{"compound": "NaTiFeBiO6", "space_group": "R3", "method": "HSE", "remark": "doubtful: the cell and its end members may not have kept one structure", "energy of mixing from NaFe2BiO6 and NaTi2BiO6 in the R3 structure [meV/atom]": 58.05}